{"formula": "ordered LiSn0.5Si0.5S2", "sg": "I-42m, no. 121", "case": "carriers: holes", "xc": "HSE06 with spin-orbit coupling where it matters, averaged at 300 K, over all directions", "avg. m_h* at the HSE06 level [m₀]": 0.63}